Simulation summary

Within MACE-MPA-0 (machine-learned potential), Ca6Sn2O [P-3m1, No. 164] is found to have a Voigt–Reuss–Hill shear modulus of 25.07 GPa, a Hill Young's modulus E_H of 61.80 GPa, a C11 of 84.43 GPa, a C12 of 26.39 GPa, a C13 of 14.63 GPa and a C33 of 70.18 GPa.
TiAg [Pm-3m, No. 221] was studied in PET-OMat-S (machine-learned potential), where its Voigt–Reuss–Hill shear modulus equals 24.30 GPa, its Hill Young's modulus E_H equals 67.65 GPa, its C11 equals 109.8 GPa, its C12 equals 102.0 GPa, its C44 equals 63.46 GPa and its ν_VRH equals 0.392.